Computed values

* TaW2Nb (Pmmm), on the lattice of TaW2Mo: GGA-PBEsol lowest Γ-point phonon frequency excluding acoustic modes (imaginary reported as negative) 149.8 1/cm
* O₄SiTi (#216), pressurized to 1.5 GPa: GGA-PBEsol lowest Γ-point phonon frequency excluding acoustic modes (imaginary reported as negative) -66.66 1/cm, ε∞ (isotropic average) 2.589
* WRe (Cmmm), +1% biaxial strain in the (100) plane: GGA-PBEsol lowest Γ-point phonon frequency excluding acoustic modes (imaginary reported as negative) 90.05 1/cm
* rutile O₂Sn, -1% axial strain in the [001] direction: GGA-PBEsol lowest Γ-point phonon frequency excluding acoustic modes (imaginary reported as negative) 100.2 1/cm, mean phonon thermal conductivity κph at a temperature of 300 K 39.91 W/(m·K), in-plane (⊥ c) lattice thermal conductivity at 300 K 32.70 W/(m·K), lattice thermal conductivity κL along c at 300 K 54.32 W/(m·K), mean phonon thermal conductivity κph at 300 K, excluding phonon-isotope scattering 42.18 W/(m·K); vs measured: unstrained O2Sn (P42/mnm): thermal conductivity = 30.4 W/(m K) (328 K); unstrained O2Sn (rutile, P42/mnm): thermal conductivity = 55 W/(m K) (in the basal plane); unstrained O2Sn (tetragonal, P42/mnm): thermal conductivity = 51.4 W/(m K) (single crystal, along c, 298 K, laser flash)